formula & space group & method & result \\
\hline
Co1 Mg1 Rh1 Zr1 & P-42m & r²SCAN & volume of the conventional unit cell (Z = 4) 246.4 Å³ \\
Ni1 Sn2 Sr1 & Cmcm & r2SCAN+rVV10 & cell volume 383.8 Å³; number of formula units Z 4 \\